formula; functional; spin splitting ΔEVB [meV]; α (VB spin splitting) [eV Å]; conduction band spin-splitting energy [meV]; spin-splitting coefficient αCB [eV Å]
rutile-type ZnF2; r²SCAN+SOC; 0.00; 0.00; 0.00; 0.00